Formula; Symmetry; Method; Result
Mn5Si3-type Y5Si3; -; vdW-DF2; "unit cell volume 413.0 Å³; number of formula units Z 2"
graphite (C); P63/mmc; vdW-DF2; "unit cell volume (4 atoms) 36.99 Å³; volume per atom 9.248 Å³"
monoclinic V11Mn8Al5; C2/m, no. 12; DFT (r2SCAN); "unit cell volume 656.6 Å³; number of atoms in the cell 48"
triclinic Ti3Te5; P-1, no. 2; r2SCAN+rVV10; "unit cell volume (16 atoms) 414.7 Å³; volume per atom 25.92 Å³"
RhGeSe; P21/c; DFT (r2SCAN); "unit cell volume 214.6 Å³; number of formula units Z 4"
trigonal W2Si3As3S4; P-3, no. 147; r2SCAN+D4; "unit cell volume (Z = 4) 1007 Å³; volume per atom 20.98 Å³"
Cd2HgZn2Se5; R3m; DFT-PBEsol; "unit cell volume (hexagonal axes) 776.1 Å³; number of formula units Z 3"
orthorhombic Cr8CN3; C222, no. 21; DFT-PBEsol; unit cell volume (Z = 2) 225.0 Å³
monoclinic Au2AsPS8; C2, no. 5; DFT-PBEsol; "unit cell volume (24 atoms) 549.6 Å³; volume per atom 22.90 Å³"
monoclinic Co2Rh3NiAl6; Pm, no. 6; PET-OMat-S (machine-learned potential); "unit cell volume 152.4 Å³; number of formula units Z 1; volume per atom 12.70 Å³"
PtO; P42/mmc; DFT (LDA); "unit cell volume 49.43 Å³; number of formula units Z 2"
sulvanite Cu3NbSe4; P-43m; DFT-PBEsol; "unit cell volume (Z = 1) 175.1 Å³; volume per atom 21.89 Å³"
rock-salt GaN; Fm-3m; r2SCAN+D4; unit cell volume (8 atoms) 74.53 Å³
orthorhombic Hf2Ga3; Fdd2, no. 43; DFT (r2SCAN); "unit cell volume 693.2 Å³; number of formula units Z 8"
tetragonal MnFeCo3Ni3; P-4m2, no. 115; DFT-PBEsol; "unit cell volume (8 atoms) 84.72 Å³; volume per atom 10.59 Å³"
tetragonal Tl5In2GaSe8; P-42m, no. 111; r2SCAN+rVV10; "unit cell volume 440.0 Å³; number of atoms in the cell 16; volume per atom 27.50 Å³"
orthorhombic cadmium aluminum selenide (CdAl2Se4); Amm2, no. 38; HSEsol; "unit cell volume 356.6 Å³; number of formula units Z 2"
orthorhombic BaPbIn2N2; Imma, no. 74; PET-OMAD-S (machine-learned potential); unit cell volume (24 atoms) 521.4 Å³
hexagonal Sc2PdGa3; P63/mmc, no. 194; DFT-PBEsol; unit cell volume (Z = 2) 199.8 Å³
trigonal TiHfTaSe6; P3m1, no. 156; vdW-DF3-opt2; "unit cell volume 202.3 Å³; number of atoms in the cell 9; volume per atom 22.48 Å³"
monoclinic BaCaTaN3; C2/c, no. 15; DFT (r2SCAN); "unit cell volume 852.5 Å³; number of formula units Z 8; volume per atom 17.76 Å³"
rhombohedral sodium indate (NaInO2); R-3m, no. 166; DFT-PBE; unit cell volume (hexagonal axes, Z = 3) 155.0 Å³
orthorhombic PdSnSe2; Pmn21, no. 31; DFT (r2SCAN); "unit cell volume (Z = 2) 176.4 Å³; volume per atom 22.05 Å³"
orthorhombic InAlBi2; Amm2, no. 38; MACE-MPA-0 (machine-learned potential); "unit cell volume 232.5 Å³; number of formula units Z 2; volume per atom 29.06 Å³"
tetragonal CaZrP; P4/nmm, no. 129; PET-OMat-S (machine-learned potential); "unit cell volume 133.0 Å³; number of formula units Z 2"
hexagonal Ti3C2P; P63/mmc, no. 194; N12; "unit cell volume (Z = 2) 133.3 Å³; volume per atom 11.11 Å³"
tetragonal Hg2Cd2S3Se; P4/mmm, no. 123; DFT (r2SCAN); "unit cell volume 171.6 Å³; number of atoms in the cell 8"
HgMg3Te3Se; R3m; DFT (r2SCAN); "unit cell volume (hexagonal axes) 774.5 Å³; number of formula units Z 3"
trigonal Tl2Sn(PO4)2; P-3, no. 147; DFT (r2SCAN); "unit cell volume (Z = 1) 208.5 Å³; volume per atom 16.04 Å³"
In2GaSb3; Imm2; DFT (r2SCAN); "unit cell volume 395.8 Å³; number of formula units Z 2; volume per atom 32.98 Å³"
tetragonal Zr2Ge2SeO; P4mm, no. 99; MACE-MPA-0 (machine-learned potential); unit cell volume (Z = 1) 104.1 Å³
tetragonal gallium phosphide (GaP); P42/mnm, no. 136; DFT (r2SCAN); "unit cell volume 170.9 Å³; number of atoms in the cell 8"